[HISS] monoclinic YHOS(010) surface (P21/m), 3.9 Å thick film: surface electron affinity χ = 1.40 eV
[r²SCAN+U] Ca2Co3O8 (P-1), (010) surface, ending in O over O and Ca, from the bulk band edges: surface electron affinity χ = 4.19 eV
[DFT (PBEsol)] tetragonal GeSc2Te4(100) surface (I-4m2), 8.7 Å thick film: surface electron affinity χ = 4.21 eV
[hybrid DFT (HSE06)] Mn(H2PO4)2·2H2O (P21/c), (100) surface, ending in 2 H (out of H2O) over half a plane of O, H, O (out of H2O) and HO2, from the bulk band edges: surface electron affinity χ = 0.79 eV
[r²SCAN+rVV10] monoclinic C4H16I4N2O2Pb(100) surface (P21/c), outermost layer OH, subsurface H, H and H, from the bulk band edges: surface electron affinity χ = 3.39 eV
[DFT (r2SCAN)] La2Mo3O12 (C2/c), (110) surface, ending in O over half a plane of O, MoO, half a plane of O and O, from the bulk band edges: surface electron affinity χ = 4.42 eV
[r²SCAN+rVV10] BaTe (Pm-3m), (110) surface, ending in BaTe over BaTe, from the bulk band edges: surface electron affinity χ = 2.83 eV [observed: BaTe (cubic, Fm-3m): surface electron affinity = 1.43 eV (298 K)]
[r²SCAN+rVV10] orthorhombic HfS3(130) surface (Cmcm), outermost layer S, subsurface S and HfS, from the bulk band edges: surface electron affinity χ = 4.66 eV
[hybrid DFT (HSE06)] monoclinic MoMgCa2O6(10-1) surface (P21/c), outermost layer O, subsurface O, from the bulk band edges: surface electron affinity χ = 3.92 eV
[DFT (r2SCAN)] triclinic Ag3SbF12(110) surface (P-1), outermost layer F, subsurface F and 2 F, from the bulk band edges: surface electron affinity χ = 8.13 eV
[DFT (r2SCAN)] orthorhombic NiCs2Po2(010) surface (Immm), 8.4 Å thick film: surface electron affinity χ = 2.61 eV
[DFT (r2SCAN)] Zn2Ti3O8 (P4332), (110) surface, ending in half a plane of Ti2O4 over 2 O, from the bulk band edges: surface electron affinity χ = 5.00 eV
[hybrid DFT (HSE06)] ScVO4 (Cmcm), (010) surface, ending in half a plane of Sc over 2 O, from the bulk band edges: surface electron affinity χ = 5.05 eV
[DFT (r2SCAN)] monoclinic HgCu2SiTeS3(010) surface (Cm), outermost layer CuS, subsurface HgSiTeS, from the bulk band edges: surface electron affinity χ = 4.89 eV
[r²SCAN+rVV10] chalcopyrite CdGeAs2(110) surface, outermost layer As, subsurface CdGe, from the bulk band edges: surface electron affinity χ = 4.81 eV
[rVV10] trigonal SnB2O3F2 (P31m), atomically thin sheet, 1-layer (remark: doubtful): surface electron affinity χ = 6.46 eV